crystal & symmetry & method & remark & formation energy [eV/atom] \\
\hline
Ag2InGaTe4 & I-42m & rSCAN & doubtful: it includes the strain energy of another functional's geometry & -0.34 \\